B2O3S3SrZr in P1, No. 1
functional: r²SCAN+rVV10
unit cell volume (10 atoms): 163.9 Å³

AsBGaSb in R3m, No. 160
functional: PET-OMAD-S (machine-learned potential)
unit cell volume (hexagonal axes): 242.3 Å³
number of atoms in the cell: 12
volume per atom: 20.19 Å³